{"formula": "hexagonal VGa2", "sg": "P6_422, hexagonal", "xc": "DFT-PBEsol", "unit cell volume (Z = 3) [Å³]": 131.4}
{"formula": "tetragonal In2Te5", "sg": "I4/m, tetragonal", "xc": "HSE12s", "unit cell volume (Z = 2) [Å³]": 503.0}
{"formula": "tetragonal In2AsP", "sg": "P-4m2, tetragonal", "xc": "vdW-DF", "unit cell volume (4 atoms) [Å³]": 98.55, "volume per atom [Å³]": 24.64}
{"formula": "tetragonal Au2CuIn", "sg": "I4/mmm, tetragonal", "xc": "rSCAN", "unit cell volume [Å³]": 136.5, "number of formula units Z": 2}
{"formula": "monoclinic CSe2", "sg": "C2/c, monoclinic", "xc": "optPBE-vdW", "unit cell volume (12 atoms) [Å³]": 381.1}
{"formula": "Zr3TiZn8", "sg": "R3m", "xc": "DFT-PBEsol", "unit cell volume (hexagonal axes, 36 atoms) [Å³]": 562.5, "volume per atom [Å³]": 15.63}
{"formula": "Sn3Si2", "sg": "R3m", "xc": "DFT-PBEsol", "unit cell volume (hexagonal axes) [Å³]": 853.3, "number of formula units Z": 6, "volume per atom [Å³]": 28.44}
{"formula": "tetragonal Gd2PdO4", "sg": "I4/mmm, tetragonal", "xc": "DFT (r2SCAN)", "unit cell volume (Z = 2) [Å³]": 186.8, "volume per atom [Å³]": 13.34}
{"formula": "Pb7Bi4Se13", "sg": "C2/m", "xc": "optB86b-vdW", "unit cell volume [Å³]": 1411, "number of formula units Z": 2, "volume per atom [Å³]": 29.39}
{"formula": "tetragonal LaIrAl6", "sg": "P4/mmm, tetragonal", "xc": "vdW-DF2", "unit cell volume (Z = 1) [Å³]": 167.6, "volume per atom [Å³]": 20.95}
{"formula": "cubic NaMoF6", "sg": "Fm-3m, cubic", "xc": "CHGNet 0.3.0 (machine-learned potential)", "unit cell volume (Z = 4) [Å³]": 590.1}
{"formula": "rhombohedral Ga4NP2As", "sg": "R3m, rhombohedral", "xc": "DFT-PBE", "unit cell volume (hexagonal axes) [Å³]": 462.0, "number of formula units Z": 3}